C11H10Cl2CuIN2S2 in P-1
functional: r2SCAN+rVV10
main component V_zz of the EFG tensor at Cu: -3.76 ×10²¹ V/m²
EFG asymmetry (Cu): 0.77
absolute value of the nuclear quadrupole coupling constant of copper: 20.0 MHz
frequency of the uppermost Cu NQR line: 10.9 MHz
main component V_zz of the EFG tensor at I: 27.0 ×10²¹ V/m²
EFG asymmetry (I): 0.45

Ga1 O3 Ru1 in P2₁/c
functional: r2SCAN
largest atom-resolved magnetic moment: 0.90 μB
saturation magnetisation μ_0M_s: 0.00 T
absolute spin polarisation at the Fermi level: 0.00 %

Ba2Mg6AgGa in R-3m
functional: r2SCAN
Bader volume averaged over Ba sites: 34.8 Å3
Bader volume averaged over Mg sites: 15.0 Å3
Bader volume averaged over Ag sites: 65.1 Å3
Bader volume averaged over Ga sites: 66.2 Å3

In6 Mg12 Ru1 in R3̄
functional: r2SCAN
real part of the dielectric constant at a wavelength of 633 nm: -20
imaginary relative permittivity (2nk) at 633 nm: 30

Ca1 Mg1 Se4 Zn2 in Imm2
functional: r2SCAN
remark: doubtful
harmonic mean of the directional hole effective masses: 1.304 mₑ

defect chalcopyrite CdGa₂Te₄ in I4̄
functional: r2SCAN+rVV10 and r2SCAN
hole–LO-phonon Fröhlich coupling α_h: 0.472
polaronic binding energy of a hole: 10 meV
m_pol (holes): 0.49 mₑ
mean longitudinal optical phonon energy: 21 meV

B6 Fe1 Rh12 in Im3̄
functional: r2SCAN
main component V_zz of the EFG tensor at Fe: 0.00 ×10²¹ V/m²
main component V_zz of the EFG tensor at Rh: -2.83 ×10²¹ V/m²
EFG asymmetry (Rh): 0.41
main component V_zz of the EFG tensor at B: -0.39 ×10²¹ V/m²
EFG asymmetry (B): 0.88
absolute value of the nuclear quadrupole coupling constant of boron: 0.382 MHz

C1 Ca1 Mn1 in P4/nmm
functional: r2SCAN+rVV10
main component V_zz of the EFG tensor at Ca: -3.27 ×10²¹ V/m²
EFG asymmetry (Ca): 0.00
absolute value of the nuclear quadrupole coupling constant of calcium: 3.23 MHz
frequency of the uppermost Ca NQR line: 0.691 MHz
main component V_zz of the EFG tensor at Mn: 5.53 ×10²¹ V/m²
EFG asymmetry (Mn): 0.00

krieselite (Al₂GeO₄F₂)
functional: r2SCAN
K_0: 145 GPa

feldspar-type SrGa₂Si₂O₈, Ga-on-Sr antisite (Ga_{Sr})
functional: r2SCAN with HSE06 band edges
(+1/-1) charge transition level above the VBM: 3.27 eV
(+1/-1) charge transition level below the CBM: 2.60 eV

Ba3 Mn1 N3 in P6₃/m
functional: r2SCAN
electronic density of states at the Fermi level N(E_F): 0.33 per eV per atom

As1 Cu2 S2 Se1 in Cmc2₁
functional: r2SCAN
⟨ε_2^inter⟩ (800–2500 nm): 8.3

antiperovskite Y₃AlC
functional: r2SCAN
imaginary part of the dielectric constant due to interband transitions at 3 eV: 13
imaginary part of the dielectric constant due to interband transitions at 5 eV: 5.5

Ag5 Ca4 Mg1 in P4/mmm
functional: r2SCAN
second-order elastic constant C11: 61.9 GPa
second-order elastic constant C12: 36.2 GPa
second-order elastic constant C13: 34.0 GPa
second-order elastic constant C33: 66.2 GPa
second-order elastic constant C44: 19.7 GPa
second-order elastic constant C66: 27.3 GPa

ZrSi2 on BeTe(110)
functional: r2SCAN with HSE06 band edges
remark: this method failed a lab check: a barrier's change between two contacts on one III–V crystal; this method failed a lab check: a barrier's change between two nitrides or other such compounds on Si or Ge
barrier height Φ_Bn: 1.87 eV
barrier height Φ_Bp: 0.54 eV

TaIrCuNi3 in R3m
functional: SevenNet-l3i5 (machine-learned potential)
volume per atom: 12 Å3/atom

Ag1 Hf2 Ni2 in P4/mbm
functional: r2SCAN
Hf 5d projected DOS at the Fermi level (states/eV per Hf atom): 0.85
Ni 3d projected DOS at the Fermi level (states/eV per Ni atom): 0.32
Ag 4d projected DOS at the Fermi level (states/eV per Ag atom): 0.081

C₇H₆O₄S₃ in P2₁/c
functional: r2SCAN+rVV10
distance to the convex hull: 262 meV/atom
cohesive energy E_c: 4.75 eV per atom
density: 1.79 g/cm^3

Sb(0001)/Ti-ended Ti₂AlC(0001) (211 MAX structure) stack
functional: r2SCAN+rVV10
remark: this method failed its lab check
ideal work of separation: 2.64 J/m^2
work of adhesion (limited to the metal's work of cohesion): 0.60 J/m^2
contact angle: 0 °

O8 Sn1 V3 in Cm, 119Sn Mössbauer effect
functional: r2SCAN
δ(Sn) relative to CaSnO₃ or SnO₂: 0.07 mm/s
Sn quadrupole splitting: -0.78 mm/s
main component V_zz of the EFG tensor at Sn: 9.34 ×10²¹ V/m²
EFG asymmetry (Sn): 0.25

Ag1 Ga1 Hf1 Pd1 in F4̄3m
functional: r2SCAN
remark: without LO-TO splitting
maximum zone-center phonon frequency (no LO-TO splitting): 146 cm⁻¹

N1 P1 Sr3 in Pm3̄m
functional: HSE06
calculated band gap E_g: 1.3 eV

WPd6Pt2 in C2/m
functional: r2SCAN
reflectivity at 450 nm: 69 %
reflectivity at 550 nm: 69 %
reflectivity at 633 nm: 69 %
reflectivity at 650 nm: 69 %

I4/mcm KN3(001) on P-4m2 InGaAs2(100) [zincblende (110)]
functional: r2SCAN+rVV10
ideal work of separation: 0.52 J/m^2
shortest interatomic distance across the interface: 2.08 Å
interfacial dipole shift: -0.75 eV